r2SCAN predicts that Zn3Ni4Mn (R-3m) has a cell volume (hexagonal axes) of 282.0 Å³ and a number of atoms in the cell of 24. GFN1-xTB (tight binding) predicts that Ga2In4P5As (P3m1) has a volume of the unit cell of 300.1 Å³ and a number of atoms in the cell of 12.